Calculated properties

## orthorhombic MgBaTe₂O₇ (space group Ama2)
r2SCAN meta-GGA results
DOS effective mass md* of the conduction band: 2.4 m0
Nc at 300 K: 9.6e+19 cm^-3
splitting between the lowest and second-lowest conduction bands: 0.72 eV
hole mass: 2.3 m0
valence band DOS mass: 4.3 m0
Nv at 300 K: 2.2e+20 cm^-3

## hexagonal SnCdNa₂ (space group P6₃/mmc), holes
r²SCAN+SOC results
remark: The undoped crystal's own electrons and holes change the coefficient by 10 μV/K or more up to 10²⁰ per cm³ at 300 K, up to 10²⁰ at 600 K and up to 10²⁰ at 900 K, and the second set's often at heavier doping and lower temperature too. Those values, of which some even have their sign reversed, hang on the overlap, and on giving electrons and holes the same relaxation time. r2SCAN can close a real gap
maximum PF/τ at 300 K: 7.4 ×10¹⁰ W/(m K² s)
maximum PF/τ at 600 K: 20 ×10¹⁰ W/(m K² s)
maximum PF/τ at 900 K: 34 ×10¹⁰ W/(m K² s)

## hexagonal delafossite CuYO₂, (0001)-plane biaxial strain: -0.5%
GW (G₀W₀@r²SCAN) results
calculated Eg (direct): 3.740 eV

## trigonal Tm₂DyN₃ (space group P3̄m1)
HSE06 hybrid DFT results
remark: 4f levels left out
calculated lowest direct bandgap: 1.45 eV

## (110) orthorhombic NiMg₂SrF₈ surface (space group Cmmm), top layer a half-occupied layer of Mg, then F, from the bulk band edges
HSE06 hybrid DFT results
surface electron affinity χ: 1.9 eV

## n = 2 Ruddlesden–Popper Hf₂Ba₃S₇
r²SCAN and r²SCAN+rVV10 results
high-frequency dielectric constant: 6.69
ionic dielectric constant: 29.8
index of refraction: 2.59
linear birefringence: 0.105
reflectivity below the band gap: 0.196
electronic polarizability volume: 49.0 Å³ per formula unit

## rhombohedral Sn₂Au₉Sr (space group R3̄m)
r2SCAN meta-GGA results
Fermi-level DOS including spin-orbit effects: 0.31 per eV per atom

## Ta₀.₅Nb₁.₅GaC (space group P6₃/mmc), random substitutional alloy
r2SCAN meta-GGA results
alloy formation energy relative to the end members: -2.3 meV per atom
solid-solution interaction parameter W: -0.024 eV per shared site
D_calc: 8.99 g cm⁻³
V/V_Vegard − 1: 0.0 %

## monoclinic RuHgBr₂F₄ (space group C2/m)
r²SCAN+rVV10 results
net spin moment: 0.0 μB per atom

## rhombohedral MoMg₃O₆ (space group R3̄), holes
HSE06+SOC results
remark: The holes are so heavy that they may hop rather than move in bands, which the calculation assumes
S at carrier concentration 1e+18 cm⁻³ and T = 900 K: 844 μV K⁻¹
S at carrier concentration 1e+19 cm⁻³ and T = 900 K: 646 μV K⁻¹
S at carrier concentration 1e+20 cm⁻³ and T = 900 K: 448 μV K⁻¹
S at carrier concentration 1e+21 cm⁻³ and T = 900 K: 249 μV K⁻¹

## rhombohedral Mg₂Cd₅Te₇ (space group R3m), ε_[0001] = -0.8%, uniaxial
PET-OMat-S (machine-learned potential) results
atomic volume: 36 A^3/atom

## La2Pd3PtSn4 (space group P-4m2)
r2SCAN meta-GGA results
R(450 nm): 32 %
R(550 nm): 53 %
R(633 nm): 56 %
R(650 nm): 57 %

## GdCd4O(BO3)3 (space group Cm)
RPBE results
calculated lowest direct bandgap: 2.08 eV

## Ba2MgBi2 (space group Cmc21)
r²SCAN+rVV10 results
calculated lowest direct bandgap: 0.85 eV
calculated band gap with SOC: 0.43 eV

## Y2Si(PO4)2(P2O7) (space group P21212)
r2SCAN meta-GGA results
frequency of the strongest IR mode: 1026 cm-1
intensity of the strongest IR band: 2318 km/mol
summed IR intensity ΣI_IR: 18315 km/mol
wavenumber of the highest-lying longitudinal polar phonon: 1319 cm-1

## monoclinic GeSi₂As₃ (space group C2/m), self-trapped hole polaron
r²SCAN+rVV10 results
remark: no self-trapped carrier was found
self-trapping energy EST: 0.00 eV

## tetragonal SnAuCa₂ (space group P4/mmm)
PET-OMAD-S (machine-learned potential) results
atomic volume: 25 A^3/atom

## CsTaCl6 (space group R-3)
WC results
hole effective mass mh* harmonically averaged over directions: 1.852 m0

## orthorhombic AuPtRb₂O₄ (space group Amm2)
r²SCAN shifted to the HSE06 gap results
optical absorption edge at 10 μm⁻¹ (direct transitions only): 1.75 eV
ideal solar cell efficiency for a 0.5 μm thick absorber with direct absorption only: 16.7 %

## tetragonal SnBeAg₂Te₄ (space group I4̄2m)
r2SCAN meta-GGA results
atomic volume: 30 A^3/atom

## P2₁/m Zn₃Mo₂O₉ (001) deposited on P6̄m2 InSe (0001)
r²SCAN+rVV10 results
interfacial work of separation: 0.32 J/m²
minimum interfacial distance: 2.85 Å
interface dipole: 0.53 eV

## monoclinic Sn₅F₁₂ (space group P2₁/c)
r2SCAN meta-GGA results
E above hull: 8 meV per atom
cohesive energy Ec: 4.09 eV atom⁻¹
D_calc: 4.81 g cm⁻³
formation energy with SOC: -2.497 eV atom⁻¹

## tetragonal In₇CuSr₂ (space group P4̄m2)
r2SCAN meta-GGA results
volume-normalized absorption cross section of a small nanosphere in water (400–700 nm): 12 μm²/μm³
volume-normalized absorption cross section of a small nanosphere in water (700–1350 nm): 5.0 μm²/μm³

## cubic Co₂₁Ta₂B₆ (space group Fm3̄m)
r2SCAN meta-GGA results
largest atomic magnetic moment: 2.11 Bohr magnetons
saturation magnetization: 1.01 T
Fermi-level spin polarization magnitude: 40 %
min(E_non-FM) − EFM: 18 meV per magnetic atom